C<sub>27</sub>H<sub>34</sub>N<sub>6</sub>RuSi<sub>3</sub> [R3, rhombohedral] was studied in r2SCAN+rVV10, where its Bader partial charge averaged over N sites equals -1.46 e, its Bader partial charge averaged over H sites equals 0.04 e, its Bader partial charge averaged over Ru sites equals -0.26 e, its Bader partial charge averaged over Si sites equals 2.36 e and its Bader partial charge averaged over C sites equals 0.03 e.
Within r2SCAN+rVV10, Na2ZnGe2Se6 [I4/mcm] is found to have a Pugh's ductility index (B/G) of 1.74, a longitudinal wave velocity of 3.02 km s⁻¹, a shear-wave speed c<sub>s</sub> of 1.72 km s⁻¹, an average acoustic velocity of 1.92 km s⁻¹, a θ<sub>D</sub> of 194 K and a minimum lattice contribution to the thermal conductivity of 0.42 W m-1 K-1.
Within HSE06+SOC, holes in AgMgF3 [R-3c] (remark: The holes are so heavy that they may hop rather than move in bands, which the calculation assumes) is found to have a (PF/τ)_max (300 K) of 25 ×10¹⁰ W/(m K² s), a (PF/τ)_max (600 K) of 26 ×10¹⁰ W/(m K² s) and a (PF/τ)_max (900 K) of 24 ×10¹⁰ W/(m K² s).
Within GW (G0W0 from r2SCAN), CoFeF<sub>6</sub> [P-1, triclinic] is found to have a calculated smallest valence-to-conduction band separation at the same k-point of 2.81 eV, a calculated SOC-corrected band gap of 2.76 eV, an energy separation between the spin-up and spin-down valence band maxima of 1.27 eV, an energy separation between the spin-up and spin-down conduction band minima of 1.34 eV, a Z factor at the valence band edge of 0.62 and a renormalisation factor Z at the conduction-band minimum of 0.59.
HgCd<sub>3</sub>O<sub>4</sub> [Pmmm, orthorhombic] (+1.5% uniaxial strain along [010]) was studied in r2SCAN, where its length of lattice vector a equals 3.343 angstrom, its b equals 4.792 angstrom, its c-axis length equals 6.701 angstrom, its density equals 9.310 g/cm3, its mean nearest-neighbour (NN) spacing equals 2.348 angstrom and its shortest Hg–neighbor distance in the first coordination shell equals 2.396 angstrom.
MgAl<sub>2</sub>SnN<sub>4</sub> [Pmn2<sub>1</sub>, orthorhombic] was studied in r2SCAN, where its bulk modulus B<sub>0</sub> equals 169 GPa.
Within r2SCAN+rVV10, a neutral vacancy on the Te sublattice (V<sub>Te</sub>) in orthorhombic tungsten telluride (site 2a at 0 0.66 0.09, Te-rich) is found to have an unrelaxed defect formation energy of 2.66 eV and a change in total magnetization of 0.0 Bohr magnetons.
Within r2SCAN+rVV10, a (01-13)-oriented Bi<sub>2</sub>In<sub>2</sub>Se<sub>5</sub> surface [P-3m1, trigonal] is found to have a surface energy σ of 0.53 J/m2.
open-framework silicon (Si24) [Cmcm, orthorhombic] (+1.12% shear strain between [010] and [001]) was studied in r2SCAN, where its ΔE vs. the undeformed cell equals 0.312 meV per atom and its shear stress equals 0.411 GPa.
Within r2SCAN, Mg2Pd3 [C2/m] is found to have an elastic stiffness constant C<sub>44</sub> of 63.9 GPa, an elastic stiffness constant C<sub>55</sub> of 37.5 GPa, an elastic stiffness constant C<sub>66</sub> of 57.6 GPa, an elastic stiffness constant C<sub>15</sub> of 15.2 GPa, an elastic stiffness constant C<sub>25</sub> of 12.8 GPa and an elastic stiffness constant C<sub>35</sub> of -33.3 GPa.
Within r2SCAN with HSE06 band edges, Pt<sub>3</sub>Ga on AlGaAs<sub>2</sub>(001) (remark: this method failed its lab check) is found to have a Φ<sub>Bn</sub> of 0.94 eV and a Φ<sub>Bp</sub> of 0.80 eV.
YZrAu [P2<sub>1</sub>/m, monoclinic] was studied in r2SCAN, where its logarithmic derivative of the magnetic moment with respect to volume equals 1.56 and its B equals 83.6 GPa.